Simulation summary

rVV10 run on C₁₃H₆S₁₂ (space group #2) finished: cell volume V (62 atoms) = 928.4 Å³
DFT (PBE) run on Ti4CoBi2 (space group I4/mcm) finished: cell volume V = 547.4 Å³, number of atoms in the cell = 28
MS2 run on thallium hexachlorostannate (space group #225) finished: cell volume V = 1000 Å³, number of atoms in the cell = 36
PET-OMat-S (machine-learned potential) run on barium indium gallium silicide Ba₄In₃Ga₃Si₂ (space group #44) finished: cell volume V = 750.0 Å³, number of formula units Z = 2, volume per atom = 31.25 Å³
SOGGA run on cerium manganese boride CeMn₃B₂ (space group #191) finished: cell volume V = 67.88 Å³, number of formula units Z = 1
DFT (LDA) run on VCu₂N₂Br (space group #187) finished: cell volume V = 68.69 Å³, number of atoms in the cell = 6
DFT (PBE) run on Ga2Se3 (space group R-3c) finished: cell volume V (hexagonal axes) = 687.7 Å³, number of atoms in the cell = 30
PET-OMat-S (machine-learned potential) run on indium gallium aluminum phosphide InGaAl₂P₄ (space group #8) finished: cell volume V = 354.3 Å³, number of formula units Z = 2
HISS run on SnPbGe2 (space group Pmc21) finished: cell volume V = 235.3 Å³, number of atoms in the cell = 8
DFT (r2SCAN) run on Ca6AgAuGa4 (space group I4/mmm) finished: cell volume V = 582.3 Å³, number of formula units Z = 2
DFT (PBEsol) run on half-Heusler BiNiEr finished: cell volume V = 260.5 Å³, number of formula units Z = 4, volume per atom = 21.71 Å³
PBE+U run on rubidium sodium iron oxide RbNaFeO₂ (space group #15) finished: cell volume V = 335.4 Å³, number of atoms in the cell = 20
DFT (LDA) run on Na₂K₂SiO₄ (space group #12) finished: cell volume V = 233.5 Å³, number of atoms in the cell = 18
BEEF-vdW run on BiSb₅Te₉ (space group #156) finished: cell volume V (Z = 1) = 530.0 Å³
DFT (PBEsol) run on rhombohedral cadmium titanate finished: cell volume V (hexagonal axes, Z = 6) = 350.8 Å³, volume per atom = 11.69 Å³
r2SCAN+rVV10 run on ReKO₂F₄ (space group #113) finished: cell volume V = 276.0 Å³, number of formula units Z = 2, volume per atom = 17.25 Å³